Computed values

compound & space group & theory & result \\
\hline
Hf2Ti2MoIr3 & I-4m2, tetragonal & PET-MAD-S 1.6 (machine-learned potential) & volume of the unit cell 260.4 Å³; number of atoms in the cell 16 \\
CsLiPdF6 & P312, trigonal & SOGGA & volume of the unit cell 155.5 Å³; number of atoms in the cell 9 \\
Al7P3As2Sb2 & R3m, rhombohedral & GFN1-xTB (tight binding) & volume of the unit cell (hexagonal axes, 42 atoms) 940.6 Å³ \\
Sr2FeNiO6 & P4/mmm, tetragonal & MACE-MPA-0 (machine-learned potential) & volume of the unit cell 119.6 Å³; number of formula units Z 1; volume per atom 11.96 Å³ \\
Ta2W3Au2 & I4/mmm, tetragonal & DFT-PBEsol & volume of the unit cell (Z = 2) 230.4 Å³ \\
Y2InGa2As5 & I4mm, tetragonal & MACE-MPA-0 (machine-learned potential) & volume of the unit cell 452.9 Å³; number of atoms in the cell 20 \\
Cs2MgIBr3 & Immm & DFT (r2SCAN) & volume of the unit cell (14 atoms) 563.0 Å³ \\
Tl4CdNb2O8 & C2, monoclinic & hybrid DFT (HSE06) & volume of the unit cell 666.0 Å³; number of formula units Z 2 \\
Sn6SSe5 & C2/m & PW91 & volume of the unit cell (Z = 2) 669.8 Å³ \\
K3CdF6 & P21/c & DFT (r2SCAN) & volume of the unit cell 357.2 Å³; number of atoms in the cell 20 \\
Ge2SSe & R-3m, rhombohedral & rev-vdW-DF2 & volume of the unit cell (hexagonal axes) 261.7 Å³; number of formula units Z 3 \\
palladium silicide & Immm, orthorhombic & DFT-PBEsol & volume of the unit cell 82.66 Å³; number of formula units Z 2; volume per atom 13.78 Å³ \\
stannous chloride & C2/m, monoclinic & vdW-DF-cx & volume of the unit cell 485.9 Å³; number of atoms in the cell 18; volume per atom 26.99 Å³ \\
Rh3TeBr7 & P3m1, trigonal & r2SCAN+rVV10 & volume of the unit cell (Z = 1) 283.8 Å³ \\
W3O5 & P-1, triclinic & DFT (r2SCAN) & volume of the unit cell (16 atoms) 193.8 Å³ \\
TbZnSn2 & P4/nmm & DFT (r2SCAN) & volume of the unit cell 186.3 Å³; number of atoms in the cell 8 \\